First-principles data

Formula; Space group; Theory; Highest Γ-point phonon frequency of the simulation cell [cm^-1]
Ca₃MgC₈; #71; PET-OMAD-S (machine-learned potential); 1978
K₂CuBrCl₆; #139; MACE-MPA-0 (machine-learned potential); 346.3